Computed values

RuTcO$_4$ [P$\bar{4}$2$_1$m] by SCAN => magnetic moment 0.00 μB per atom
Fe$_3$Ni [P4/mmm] by r2SCAN => magnetic moment 2.32 μB per atom
Pa$_2$PbC [P6$_3$/mmc] by r2SCAN => magnetic moment 0.00 μB per atom
CsPt$_2$Te$_3$ [R$\bar{3}$m] by r2SCAN+rVV10 => magnetic moment 0.00 μB per atom